{"formula": "rhodium(100) with a triclinic HZO(001) overlayer", "xc": "r2SCAN+rVV10", "remark": "this method missed its lab check", "high-frequency relative permittivity ε∞ of the film normal to the interface": 4.52}